Compound	Symmetry	Method	Result
Ge4SSe2Te	C2/m	PBEsol	unit cell volume 349.1 Å³; number of formula units Z 2
CrWTa4	P4/mmm	PBEsol	unit cell volume 97.35 Å³; number of atoms in the cell 6